HfTi5Ga2O2 (space group Amm2)
functional: DFT (PBEsol)
cell volume: 272.5 Å³
number of formula units Z: 2

tetragonal RbBaP (space group P4/nmm, tetragonal)
functional: HSE06 hybrid DFT
unit cell volume: 251.2 Å³
number of formula units Z: 2
volume per atom: 41.87 Å³

monoclinic MgNi$_5$As$_2$ (space group C2/m, monoclinic)
functional: HSE06 hybrid DFT
volume of the unit cell: 210.3 Å³
number of atoms in the cell: 16
volume per atom: 13.15 Å³

tetragonal Li$_3$Zn (space group I4/mmm, tetragonal)
functional: DFT (PBEsol)
unit cell volume (Z = 2): 127.4 Å³

VWS₂Se₂ (space group P3m1, No. 156)
functional: PBE+D3(BJ)
unit-cell volume (Z = 1): 109.1 Å³

monoclinic MgCdZn$_4$Se$_6$ (space group Cm, monoclinic)
functional: DFT (PBEsol)
cell volume: 574.7 Å³
number of atoms in the cell: 24

tetragonal RbKBa$_2$P$_2$ (space group P-4m2, tetragonal)
functional: AM05
cell volume: 223.7 Å³
number of atoms in the cell: 6

AcLu3O6 (space group Cm)
functional: r2SCAN meta-GGA
conventional cell volume: 283.9 Å³
number of atoms in the cell: 20
volume per atom: 14.20 Å³

tetragonal PdZnIn$_4$ (space group P4/mmm, tetragonal)
functional: PET-OMat-S (machine-learned potential)
unit cell volume (Z = 1): 141.3 Å³
volume per atom: 23.55 Å³

α-BIBO (space group C2, monoclinic)
functional: HSE06 hybrid DFT
unit cell volume: 236.8 Å³
number of atoms in the cell: 20

Mo4Se7S (space group Cm)
functional: rVV10
unit cell volume: 516.1 Å³
number of formula units Z: 2
volume per atom: 21.51 Å³

rhombohedral Sc$_4$CoPd$_2$Zn (space group R-3m, rhombohedral)
functional: DFT-LDA
conventional cell volume (hexagonal axes, Z = 3): 389.9 Å³
volume per atom: 16.25 Å³

monoclinic BaIn$_2$ZrSe$_6$ (space group C2, monoclinic)
functional: r2SCAN meta-GGA
cell volume V (Z = 14): 4308 Å³

Sc6Zn4CdSi (space group Cmmm)
functional: r2SCAN meta-GGA
volume of the conventional unit cell (24 atoms): 451.7 Å³

tetragonal Li$_2$SrTa$_2$O$_7$ (space group I4/mmm, tetragonal)
functional: SevenNet-0 (machine-learned potential)
volume of the conventional unit cell: 293.5 Å³
number of formula units Z: 2

Pu2O2S (space group P-3m1)
functional: MACE-MPA-0 (machine-learned potential)
conventional cell volume (Z = 1): 86.75 Å³

Cu2CdHfS4 (space group Fmm2)
functional: r2SCAN meta-GGA
unit cell volume (32 atoms): 674.0 Å³

monoclinic Co$_2$GeSi (space group P2$_1$, monoclinic)
functional: r2SCAN meta-GGA
unit cell volume: 90.01 Å³
number of formula units Z: 2
volume per atom: 11.25 Å³

D022 tantalum trialuminide
functional: HSE06 hybrid DFT
volume of the unit cell: 125.4 Å³
number of formula units Z: 2

orthorhombic KScTi$_2$O$_6$ (space group Amm2, orthorhombic)
functional: SevenNet-0 (machine-learned potential)
cell volume V: 244.9 Å³
number of atoms in the cell: 20
volume per atom: 12.25 Å³

Ti2Ir2Co2CdGa (space group P-4m2)
functional: rVV10
volume of the unit cell: 116.6 Å³
number of atoms in the cell: 8
volume per atom: 14.58 Å³

rhombohedral Ti$_3$WCu$_3$ (space group R3m, rhombohedral)
functional: EAM (force field)
conventional cell volume (hexagonal axes): 328.2 Å³
number of formula units Z: 3

MgLu3Y2 (space group P4/mmm)
functional: rev-vdW-DF2
unit-cell volume (Z = 1): 169.9 Å³

monoclinic CrPd$_6$Cu$_2$ (space group C2/m, monoclinic)
functional: r2SCAN meta-GGA
volume of the unit cell: 254.3 Å³
number of atoms in the cell: 18
volume per atom: 14.13 Å³

Sr3CaAu4Sb4 (space group Fmm2)
functional: r2SCAN meta-GGA
cell volume (48 atoms): 1349 Å³

Ti2V3Rh (space group R-3m)
functional: r²SCAN+D3(BJ)-ATM
cell volume V (hexagonal axes): 263.4 Å³
number of formula units Z: 3

tetragonal niobium(IV) oxide (space group I4$_1$/amd, tetragonal)
functional: DFT (PBE)
conventional cell volume: 144.4 Å³
number of atoms in the cell: 12

trigonal CaZn$_2$Al$_2$Ge$_2$ (space group P-3m1, trigonal)
functional: DFT (PBEsol)
volume of the conventional unit cell (Z = 1): 140.8 Å³

orthorhombic YCoAl$_4$ (space group Cmcm, orthorhombic)
functional: DFT (PBE)
unit-cell volume: 414.0 Å³
number of atoms in the cell: 24
volume per atom: 17.25 Å³

cubic Ca$_6$HfO$_8$ (space group Fm-3m, cubic)
functional: DFT (PBEsol)
unit-cell volume: 850.8 Å³
number of formula units Z: 4

trigonal potassium hafnium fluoride (space group P-3m1, trigonal)
functional: r2SCAN meta-GGA
unit-cell volume (9 atoms): 140.4 Å³
volume per atom: 15.60 Å³

orthorhombic La$_3$AlSe$_6$ (space group Cmc2$_1$, orthorhombic)
functional: r2SCAN meta-GGA
unit cell volume: 1184 Å³
number of formula units Z: 4
volume per atom: 29.61 Å³